| Compound | Symmetry | Theory | Remark | Result |
|---|---|---|---|---|
| Rh2O3(II)-type In2O3 | - | LDA | - | unit-cell volume (Z = 4) 243.5 Å³ |
| ReCl3 | R-3m, rhombohedral | BLYP | it relaxed far from the starting structure | unit-cell volume (hexagonal axes) 3945 Å³; number of formula units Z 18 |
| MnFeGa | P6_3/mmc, hexagonal | r²SCAN | - | unit-cell volume (Z = 2) 79.98 Å³ |
| ScRh3B2 | C2/c, monoclinic | r²SCAN | - | unit-cell volume (Z = 8) 598.1 Å³ |